DFT results

PBE+U gives orthorhombic perovskite NaMnF₃ a volume of the unit cell (20 atoms) of 268.6 Å³.
GFN1-xTB (tight binding) gives tetragonal WSe₃ (P4/mbm, tetragonal) (remark: doubtful: it relaxed to a cell whose proportions differ from the given one's by over 8%) a volume of the conventional unit cell of 527.3 Å³ and a number of formula units Z of 4.
PET-MAD-S 1.6 (machine-learned potential) gives hexagonal Ti₃AlC₂ (P6₃/mmc, hexagonal) a cell volume V of 153.1 Å³, a number of atoms in the cell of 12 and a volume per atom of 12.76 Å³.
r²SCAN+U gives Ca3FeAlHf2SiO12 (I-42d) a volume of the unit cell of 1958 Å³ and a number of atoms in the cell of 160.
r²SCAN+rVV10 predicts that monoclinic GeInSbTe₄ (Cm, monoclinic) has a cell volume of 862.6 Å³, a number of formula units Z of 4 and a volume per atom of 30.81 Å³.
r²SCAN+rVV10 predicts that Mn2SBr2 (R3m) has a unit cell volume (hexagonal axes) of 334.8 Å³ and a number of formula units Z of 3.
DFT-r2SCAN gives rhombohedral NaRh₄S₈ (R3m, rhombohedral) a unit cell volume (hexagonal axes, 39 atoms) of 850.6 Å³ and a volume per atom of 21.81 Å³.
r²SCAN+U gives rhombohedral MnScO₃ (R3̄, rhombohedral) a unit cell volume (hexagonal axes) of 664.8 Å³ and a number of formula units Z of 12.
PBE+D3(BJ) gives trigonal HfTaSnS₆ (P3m1, trigonal) a cell volume V (Z = 1) of 187.2 Å³.
optB88-vdW gives chalcanthite (CuSO₄·5H₂O) a cell volume (Z = 2) of 360.8 Å³.
DFT-r2SCAN gives rhombohedral Sm₆RuO₁₂ (R3̄, rhombohedral) a volume of the unit cell (hexagonal axes, 57 atoms) of 823.1 Å³.
DFT-r2SCAN predicts that tetragonal TaMoN (P4/nmm, tetragonal) has a conventional cell volume (6 atoms) of 73.98 Å³ and a volume per atom of 12.33 Å³.
DFT-PBEsol gives tetragonal Ca₄GeTe₄S (I4, tetragonal) a unit cell volume (20 atoms) of 581.0 Å³.
DFT-PBE gives NiAs-type MnSb a volume of the conventional unit cell (Z = 2) of 81.12 Å³.
DFT-r2SCAN gives orthorhombic ZrNb₂ (Fmmm, orthorhombic) a volume of the unit cell of 236.8 Å³ and a number of atoms in the cell of 12.
SevenNet-l3i5 (machine-learned potential) predicts that tetragonal InNaO (P4/mmm, tetragonal) has a cell volume V of 49.54 Å³ and a number of formula units Z of 1.